Computed values

r2SCAN meta-GGA gives SrPtAs in P6$_3$/mmc, hexagonal a unit cell volume (6 atoms) of 142.3 Å³.
GGA-PBEsol gives Sc$_2$CoAl$_4$Ge$_2$ in I4/mmm, tetragonal a unit cell volume (18 atoms) of 298.3 Å³.
r2SCAN meta-GGA gives CuPt$_2$O$_3$ in Cccm, orthorhombic a unit cell volume (24 atoms) of 291.4 Å³.
GGA-PBE predicts that Pb$_3$SiGe$_4$ in P$\bar{4}$3m, cubic has a unit cell volume of 241.2 Å³ and a number of formula units Z of 1.
SevenNet-l3i5 (machine-learned potential) predicts that A15 trimolybdenum silicide in Pm$\bar{3}$n, cubic has a cell volume V of 119.1 Å³ and a number of atoms in the cell of 8.
GGA-PBEsol predicts that NbRuNiSi$_3$ in R3m, rhombohedral has a unit cell volume (hexagonal axes) of 268.8 Å³ and a number of formula units Z of 3.
GGA-PBE gives LaYSc$_2$O$_6$ in P3m1, trigonal a cell volume V (10 atoms) of 133.6 Å³.
MACE-MPA-0 (machine-learned potential) predicts that MgH2MoO5 in P-1 has a volume of the unit cell (Z = 2) of 226.7 Å³.
GGA-PBEsol predicts that HfTaSi2AsSe in P4mm has a cell volume V (Z = 1) of 100.1 Å³.
GGA-PBEsol gives ordered InSb$_{0.875}$As$_{0.125}$ in R3, rhombohedral a unit cell volume (hexagonal axes) of 1463 Å³ and a number of atoms in the cell of 48.
r2SCAN+rVV10 predicts that NbTeSeI$_2$ in C2/m, monoclinic has a volume of the conventional unit cell of 634.2 Å³, a number of formula units Z of 4 and a volume per atom of 31.71 Å³.
r2SCAN-L gives NbV5C4 in P4/m a volume of the unit cell of 98.88 Å³, a number of atoms in the cell of 10 and a volume per atom of 9.888 Å³.
GGA-PBE gives La$_2$CoCuSb$_4$ in P$\bar{4}$m2, tetragonal a cell volume (8 atoms) of 199.4 Å³.
GGA-PBEsol gives CaCrO$_4$ (calcium chromate(VI)) in Imma, orthorhombic a unit cell volume of 331.6 Å³, a number of atoms in the cell of 24 and a volume per atom of 13.82 Å³.
RPBE gives Ge (germanium) a volume of the unit cell of 196.8 Å³ and a number of atoms in the cell of 8.
vdW-DF-cx gives BaCuPb2 in Cmcm a unit cell volume (16 atoms) of 467.3 Å³ and a volume per atom of 29.21 Å³.